DFT results

| Compound | Space group | Case | Functional | Remark | Electronic specific heat coefficient Cel/T [mJ/(mol K²)] |
|---|---|---|---|---|---|
| MnCo10Ni | Pmm2 | - | PBEsol+DMFT | - | 149.5 |
| tetragonal YMnRuP2 (yttrium manganese ruthenium phosphide) | No. 119 | - | PBEsol+DMFT | - | 7.420 |
| monoclinic intermetallic Sc2Fe7 | No. 12 | - | PBEsol+DMFT | - | 149.67 |
| orthorhombic HfCoGe (hafnium cobalt germanide) | No. 62 | under biaxial strain of +2.4% in the (001) plane, other dimensions fixed | PBEsol+DMFT | - | 7.161 |
| rhombohedral intermetallic RuRh2Co | No. 166 | - | PBEsol+DMFT | - | 26.720 |
| hexagonal intermetallic Nb2NiAl3 | No. 194 | - | PBEsol+DMFT | - | 4.662 |
| trigonal MgYRh2Ge2 (magnesium yttrium rhodium germanide) | No. 164 | - | PBEsol+DMFT | - | 6.900 |
| 1T-PdSe2 | - | starting from the C2/m structure | PBEsol+DMFT | - | 2.973 |
| Mn2N | P63/mmc | +1.2% biaxial strain in the (0001) plane | PBEsol+DMFT | - | 9.456 |
| tetragonal Ag2CuAlS4 (silver copper aluminum sulfide) | No. 82 | - | PBEsol+DMFT | - | 18.736 |
| tetragonal Al3 C2 Ga1 La2 Mn4 | No. 107 | - | PBEsol+DMFT | - | 126.8 |
| tetragonal intermetallic IrCo2Pt2 | No. 85 | constrained to the IrCo2Ni2 lattice | PBEsol+DMFT | - | 23.870 |
| cubic Co21Ga2B6 (cobalt gallium boride) | No. 225 | 8 GPa | PBEsol+DMFT | - | 199.98 |
| monoclinic Zr3NbSi4 (zirconium niobium silicide) | No. 6 | - | PBEsol+DMFT | - | 9.096 |
| NbCo6Al5 | Cmmm | - | PBEsol+DMFT | - | 38.76 |
| ZrCrV4C2 | Amm2 | 1 + 1 superlattice | PBEsol+DMFT | - | 17.544 |
| MnP-type MoAs | Pnma | -2% biaxial strain in the (001) plane | PBEsol+DMFT | - | 2.920 |
| orthorhombic ordered Zr0.25Ti0.75C | No. 65 | - | PBEsol+DMFT | - | 0.736 |
| tetragonal intermetallic Zr2TiGa2 | No. 127 | - | PBEsol+DMFT | - | 24.345 |
| tetragonal CaMn2P2 (calcium manganese phosphide) | No. 139 | - | PBEsol+DMFT | - | 43.985 |
| orthorhombic intermetallic Ba2IrCoCd4 | No. 38 | - | PBEsol+DMFT | - | 21.768 |
| hexagonal Nb4HgAlC2 (niobium mercury aluminum carbide) | No. 187 | - | PBEsol+DMFT | - | 9.832 |
| (11-20)-oriented hexagonal intermetallic IrCo2 surface | No. 187 | 3.9 Å slab | PBEsol+DMFT | not the ground state | 98.46 |
| orthorhombic intermetallic Sc2Ru3Sn | No. 65 | - | PBEsol+DMFT | - | 10.062 |
| tetragonal YMn2Ga2C (yttrium manganese gallium carbide) | No. 123 | - | PBEsol+DMFT | - | 52.410 |
| tetragonal C1 O1 Ti2 | No. 123 | - | PBEsol+DMFT | - | 5.288 |
| monoclinic C3 S2 Ti6 | No. 12 | under biaxial strain of +2% in the (100) plane, other dimensions fixed | PBEsol+DMFT | - | 13.35 |
| hexagonal intermetallic Hf3Pt2CoAl3 | No. 189 | - | PBEsol+DMFT | - | 14.571 |
| monoclinic intermetallic Co2Pd2Ni3 | No. 8 | - | PBEsol+DMFT | - | 238.77 |
| orthorhombic F1 O2 Pd1 | No. 20 | constrained to the NiO2F lattice | PBEsol+DMFT | - | 12.212 |
| rhombohedral intermetallic Hf2Mn3Fe | No. 166 | +1% [0001] uniaxial strain | PBEsol+DMFT | - | 47.634 |
| AuCu2GaS4 | C2 | - | PBEsol+DMFT | doubtful: differences from other cells or methods may come from unequal k-meshes, smearings or other settings | 15.184 |